Computed values

- Ga1 N2 Y1 in P3m1, ε_biax = -1% in the (0001) plane: DFT-PBEsol unit-cell parameter a 3.484 Å, lattice parameter c 5.512 Å, mass per unit volume 5.348 g cm⁻³, mean NN distance 2.016 Å, minimum distance from Y to its nearest neighbors 2.151 Å, distance from yttrium to the furthest atom in its first coordination sphere 2.307 Å
- Mo1 Se1 Te1 in P-6m2, +0.75% strain applied along the [1-100] axis: optB88-vdW strain energy per atom 0.493 meV per atom, σ_uniaxial (tensile > 0) 0.922 GPa
- Ba2 Ga1 O6 Ta1 in R-3m: DFT-r2SCAN mass per unit volume 7.80 g cm⁻³, energy above the convex hull of competing phases 23 meV per atom, cohesive energy per atom 6.18 eV/atom
- ordered Ga0.25Al0.75N in P3m1: DFT-PBEsol frequency of the lowest Γ-point optical mode (negative values denote imaginary frequencies) 129.7 cm^-1, directionally averaged lattice thermal conductivity κL at 300 K 147.3 W/(m K), in-plane (⊥ c) lattice thermal conductivity at 300 K 181.6 W/(m K), c-axis lattice thermal conductivity at 300 K 78.61 W/(m K), isotopically pure lattice thermal conductivity κ_pure at 300 K, averaged over x, y and z 152.8 W/(m K)
- K1 Li1 Te1 in P4/nmm, -1% strain applied along the [001] axis: DFT-PBEsol (remark: without LO-TO splitting) highest optical phonon frequency at Γ 337 cm^-1
- manganese dibromide (MnBr2) in P-3m1: r2SCAN+rVV10 highest magnetic moment on any atom 4.47 μB, magnetic polarization J 0.38 T, ferromagnetic stabilization energy relative to the lowest competing magnetic order -40 meV per magnetic atom [experimental value: MnBr2 (CdI2 type, P-3m1): ordered moment = 5 μB (for Mn)]
- Ga5 Rh4 Ru1 in C2/m: DFT-r2SCAN mass per unit volume 10.61 g cm⁻³, energy above the convex hull of competing phases -1 meV per atom, cohesive energy per atom 4.92 eV/atom, N(EF) 0.19 per eV per atom
- La2H3Se in P-3m1: DFT-r2SCAN mass per unit volume 5.96 g cm⁻³, energy above the convex hull of competing phases 64 meV per atom, cohesive energy per atom 4.08 eV/atom, N(EF) 0.37 per eV per atom
- In1 K1 O5 Zn3 in P21/m: DFT-r2SCAN mass per unit volume 5.72 g cm⁻³, energy above the convex hull of competing phases 61 meV per atom, cohesive energy per atom 3.83 eV/atom
- O6 Rb2 Sn1 Te1 in P-31c: DFT-r2SCAN mass per unit volume 5.07 g cm⁻³, energy above the convex hull of competing phases -18 meV per atom, cohesive energy per atom 4.05 eV/atom
- K1 Li1 S1 in P4/nmm: DFT-PBEsol (remark: without LO-TO splitting) highest optical phonon frequency at Γ 410 cm^-1
- CaGaAl in Pnma, wavelength: 260, thickness: 10: DFT-r2SCAN smallest principal plasma frequency ħω_p 2.10 eV, ratio of the two largest principal plasma energies (smaller/larger) 0.94, reflectivity R(λ = 260 nm) 61 %, plasmonic FOM (−Re ε/Im ε) at 260 nm 1.07, L* colour parameter 81, CIELAB a* -2
- LiBe2GaS4 in I-42m: DFT-r2SCAN mean atomic volume 17 Å³/atom
- C2 Hf1 Nb1 in R-3m: DFT-r2SCAN average DOS within approximately ±0.2 eV of the Fermi level 0.303 states/eV per atom, average vF 6.721 10⁵ m/s, ħω_p (directional average) 5.834 eV, ħω_p,ab 5.748 eV, c-axis unscreened plasma energy 6.004 eV, orientation-averaged ρλ product 10.62 10⁻¹⁶ Ω m²
- Cd1 K1 Sn3 in I4mm: r2SCAN, from the optical spectrum intraband plasma frequency 5.15 eV
- Mo1 Re2 Se4 in P-1: DFT-r2SCAN shear elastic modulus 34 GPa, Young's modulus (Y) 84 GPa